{"formula": "WRuRhPt", "sg": "No. 47", "xc": "r2SCAN meta-GGA", "permittivity at 633 nm (ε1)": -0.38, "permittivity at 633 nm (ε2)": 48}
{"formula": "YPd2Ga", "sg": "R-3m", "xc": "r2SCAN meta-GGA", "permittivity at 633 nm (ε1)": -3.0, "permittivity at 633 nm (ε2)": 9.3}
{"formula": "Ta₄Nb₂C₅", "sg": "No. 12", "xc": "r2SCAN meta-GGA", "permittivity at 633 nm (ε1)": -3.3, "permittivity at 633 nm (ε2)": 27}
{"formula": "Zr2As", "sg": "P-62m", "xc": "r2SCAN meta-GGA", "permittivity at 633 nm (ε1)": -8.1, "permittivity at 633 nm (ε2)": 27}
{"formula": "C₁₈H₈N₄Se₂Te₂", "sg": "No. 2", "xc": "r2SCAN+rVV10", "permittivity at 633 nm (ε1)": 0.90, "permittivity at 633 nm (ε2)": 1.8}
{"formula": "LaPdCuSb2", "sg": "P4/nmm", "xc": "r2SCAN meta-GGA", "permittivity at 633 nm (ε1)": -1.1, "permittivity at 633 nm (ε2)": 19}
{"formula": "SrFeCoP₂", "sg": "No. 119", "xc": "r2SCAN meta-GGA", "permittivity at 633 nm (ε1)": 0.02, "permittivity at 633 nm (ε2)": 15}
{"formula": "V₇Au", "sg": "No. 139", "xc": "r2SCAN meta-GGA", "permittivity at 633 nm (ε1)": -5.5, "permittivity at 633 nm (ε2)": 25}
{"formula": "YMgRu", "sg": "No. 14", "xc": "r2SCAN meta-GGA", "permittivity at 633 nm (ε1)": -1.4, "permittivity at 633 nm (ε2)": 24}
{"formula": "Pd₈Se", "sg": "No. 139", "xc": "r2SCAN meta-GGA", "permittivity at 633 nm (ε1)": -17, "permittivity at 633 nm (ε2)": 19}
{"formula": "Pd₁₆Se₇", "sg": "No. 217", "xc": "r2SCAN meta-GGA", "permittivity at 633 nm (ε1)": -1.5, "permittivity at 633 nm (ε2)": 14}
{"formula": "Sc₃Sb₂Te", "sg": "No. 71", "xc": "r2SCAN+rVV10", "permittivity at 633 nm (ε1)": 8.4, "permittivity at 633 nm (ε2)": 10}